Calculated properties

We ran r²SCAN on CuNi3 (space group I4/mmm, tetragonal) and found that its net moment per formula unit is 1.91 μB. When Cu3FeS4 (space group P-43m, cubic) is calculated with LDA, the magnetic moment is 3.00 μB per formula unit. When ushkovite (MgFe2(PO4)2(OH)2·8H2O) is calculated with r2SCAN+U, the total spin moment is 0.00 μB/formula unit. When LiRu3 (space group P-3m1, trigonal) is calculated with r²SCAN, the net moment per formula unit is 0.00 μB.